tetragonal La$_2$ZnAl$_7$ (P4mm)
functional: r2SCAN
ρλ product along the least favorable axis: 16.2 ×10⁻¹⁶ Ω m²

hexagonal YAuSi (P6$_3$/mmc)
functional: r2SCAN
ρλ product along the least favorable axis: 21.6 ×10⁻¹⁶ Ω m²